DFT results

With r2SCAN meta-GGA, we obtain for ErGa6 (P4/nbm) a unit-cell volume (Z = 2) of 259.8 Å³ and a volume per atom of 18.56 Å³.